Computed values

[r2SCAN] ZnCo₂Nb₂ [P4/mbm, #127]: energy above hull = 86 meV/atom, cohesive energy = 4.83 eV/atom, states at Fermi level = 0.40 per eV per atom, unenhanced Sommerfeld coefficient = 4.75 mJ/(mol K²), density = 8.57 g/cm³
[PBEsol+DMFT] ordered Nb₀.₂₅Ta₀.₇₅B [Pmm2, #25]: electronic heat capacity coefficient γ = 0.998 mJ/(mol K²)
[r2SCAN+U+rVV10] CoMn2O6 [C2/m]: isochoric heat capacity (50 K) = 11.7 J/(mol K), isochoric heat capacity (100 K) = 36.9 J/(mol K), isochoric heat capacity (200 K) = 105.3 J/(mol K), isochoric heat capacity (298 K) = 152.1 J/(mol K), isochoric heat capacity (600 K) = 201.6 J/(mol K), isochoric heat capacity (1000 K) = 216.0 J/(mol K)
[r2SCAN] Al₁₂PdLa₄ [Im3̄m, #229]: energy above hull = 79 meV/atom, cohesive energy = 4.19 eV/atom, states at Fermi level = 0.25 per eV per atom, unenhanced Sommerfeld coefficient = 9.9 mJ/(mol K²), density = 4.59 g/cm³
[r2SCAN+rVV10] In₂Ba₄Te₂S₅ [P4/mbm, #127]: vibrational entropy (50 K) = 83 J/(mol K), vibrational entropy (100 K) = 214 J/(mol K), vibrational entropy (200 K) = 400 J/(mol K), vibrational entropy (298 K) = 520 J/(mol K), vibrational entropy (600 K) = 741 J/(mol K), vibrational entropy (1000 K) = 906 J/(mol K)
[r2SCAN] Sr₂N₂F [C2/c, #15]: energy above hull = 76 meV/atom, cohesive energy = 4.49 eV/atom, states at Fermi level = 0.11 per eV per atom, unenhanced Sommerfeld coefficient = 1.25 mJ/(mol K²), density = 4.11 g/cm³
[r2SCAN] Co₅YP₃ [Cmcm, #63]: energy above hull = 70 meV/atom, cohesive energy = 4.91 eV/atom, states at Fermi level = 0.38 per eV per atom, unenhanced Sommerfeld coefficient = 8.19 mJ/(mol K²), density = 6.99 g/cm³
[r2SCAN] AgOF [P-1]: vibrational entropy (50 K) = 21.9 J/(mol K), vibrational entropy (100 K) = 49.5 J/(mol K), vibrational entropy (200 K) = 89.1 J/(mol K), vibrational entropy (298 K) = 115.5 J/(mol K), vibrational entropy (600 K) = 164.1 J/(mol K), vibrational entropy (1000 K) = 201.0 J/(mol K)
[PBEsol+DMFT] Mo₃VS₇Se [Cm, #8]: electronic heat capacity coefficient γ = 7.96 mJ/(mol K²)
[PBEsol+DMFT] A15 IrCr₃: electronic heat capacity coefficient γ = 22.228 mJ/(mol K²)
[PBEsol+DMFT] InCoTiSc [P4mm, #99]: electronic heat capacity coefficient γ = 13.848 mJ/(mol K²)
[r2SCAN] In₄PdBa [Pmma, #51]: energy above hull = 45 meV/atom, cohesive energy = 3.16 eV/atom, states at Fermi level = 0.32 per eV per atom, unenhanced Sommerfeld coefficient = 4.50 mJ/(mol K²), density = 7.32 g/cm³
[r2SCAN] FeCrNb₂ [P4/mmm, #123]: energy above hull = 124 meV/atom, cohesive energy = 5.15 eV/atom, states at Fermi level = 0.63 per eV per atom, unenhanced Sommerfeld coefficient = 5.88 mJ/(mol K²), density = 8.31 g/cm³
[r2SCAN] NiFeHf₂ [P4/mmm, #123]: energy above hull = 67 meV/atom, cohesive energy = 5.79 eV/atom, states at Fermi level = 0.68 per eV per atom, unenhanced Sommerfeld coefficient = 6.36 mJ/(mol K²), density = 12.4 g/cm³, formation energy with spin-orbit coupling = -0.291 eV/atom
[r2SCAN] Al₂AgTi [P6̄m2, #187]: lowest optical phonon at the zone centre (negative if imaginary) = 93.65 cm⁻¹, mean linear thermal expansion coefficient at 300 K = 12.36 10⁻⁶/K, thermal expansion coefficient across the c axis at 300 K = 14.07 10⁻⁶/K, thermal expansion coefficient along the c axis at 300 K = 8.935 10⁻⁶/K, mean Grüneisen parameter at 300 K = 1.799, heat capacity at constant pressure at 300 K = 94.68 J/(mol K)
[PBEsol+DMFT] RuNi₂ [P2/m, #10], keeping the Ni₂Cu lattice: electronic heat capacity coefficient γ = 12.486 mJ/(mol K²)
[r2SCAN] IrTa₂B₂ [P4/mbm, #127]: energy above hull = 59 meV/atom, cohesive energy = 7.85 eV/atom, states at Fermi level = 0.54 per eV per atom, unenhanced Sommerfeld coefficient = 6.35 mJ/(mol K²), density = 16.03 g/cm³, formation energy with spin-orbit coupling = -0.768 eV/atom
[r2SCAN] Zn₆Mg₃Ba₂ [Cmmm, #65]: energy above hull = 55 meV/atom, cohesive energy = 1.79 eV/atom, states at Fermi level = 0.58 per eV per atom, unenhanced Sommerfeld coefficient = 15.0 mJ/(mol K²), density = 4.43 g/cm³
[PBEsol+DMFT] Ta4Fe5Ge [P4/mmm]: electronic heat capacity coefficient γ = 98.63 mJ/(mol K²)
[r2SCAN+rVV10] AuCN [P6mm, #183]: isochoric heat capacity (50 K) = 19.8 J/(mol K), isochoric heat capacity (100 K) = 32.1 J/(mol K), isochoric heat capacity (200 K) = 48.0 J/(mol K), isochoric heat capacity (298 K) = 55.8 J/(mol K), isochoric heat capacity (600 K) = 64.5 J/(mol K), isochoric heat capacity (1000 K) = 69.0 J/(mol K)
[r2SCAN] CuNiTi₂ [P4/mmm, #123]: energy above hull = 76 meV/atom, cohesive energy = 4.67 eV/atom, states at Fermi level = 1.01 per eV per atom, unenhanced Sommerfeld coefficient = 9.52 mJ/(mol K²), density = 6.53 g/cm³
[PBEsol+DMFT] Al₃RuNb₂ [P6₃/mmc, #194], (101̄0) face, 4.5 Å thick film: electronic heat capacity coefficient γ = 8.286 mJ/(mol K²)
[PBEsol+DMFT] AlRu [P4/mmm, #123]: electronic heat capacity coefficient γ = 4.586 mJ/(mol K²)
[r2SCAN] Sn₃AlPt₁₂ [P4/mmm, #123]: energy above hull = 0.0 meV/atom, cohesive energy = 5.58 eV/atom, states at Fermi level = 0.34 per eV per atom, unenhanced Sommerfeld coefficient = 13.0 mJ/(mol K²), density = 17.77 g/cm³, formation energy with spin-orbit coupling = -0.442 eV/atom